At the r2SCAN level, TiNi2Si2 (I4/mmm) shows a hydrostatic bulk modulus of 177 GPa.
According to r2SCAN, tetragonal La2 P4 Pd1 Rh3 (#115) has a hydrostatic bulk modulus of 153 GPa.